{"compound": "SnK2As2S6", "space_group": "P-3", "method": "r2SCAN+rVV10", "average on-site force constant of K [N/m]": 30, "average on-site force constant of Sn [N/m]": 171, "average on-site force constant of As [N/m]": 196, "average on-site force constant of S [N/m]": 119}